{"formula": "Rb3U3GeSe8", "sg": "R-3m", "xc": "r2SCAN+rVV10", "average net Bader charge per Rb atom [e]": 0.80, "average net Bader charge per U atom [e]": 1.93, "average net Bader charge per Ge atom [e]": 0.76, "average net Bader charge per Se atom [e]": -1.12}